Calculated properties

LDA predicts that ScPtNiGa (space group P-6m2) has a unit-cell volume of 120.6 Å³ and a number of atoms in the cell of 8.

r2SCAN gives hexagonal YGaGe (space group P$\bar{6}$m2) a unit-cell volume (Z = 1) of 61.62 Å³.

BLYP gives tetragonal TaIr$_{2}$In (space group I4/mmm) a unit-cell volume (8 atoms) of 138.7 Å³.

PET-OMat-S (machine-learned potential) gives Be2CuScTe4 (space group I-42m) a unit-cell volume of 427.1 Å³, a number of formula units Z of 2 and a volume per atom of 26.70 Å³.